DFT results

compound; symmetry; method; conduction-band density-of-states effective mass [m_e]; CB effective density of states at room temperature [cm^-3]; CB1–CB2 separation [eV]; hole effective mass [m_e]; hole density-of-states effective mass [m_e]; effective density of states for holes at room temperature [cm^-3]
Sr₃ZnNb₂O₉; No. 164; r2SCAN; 0.97; 2.4e+19; 0.13; 1.0; 7.6; 5.2e+20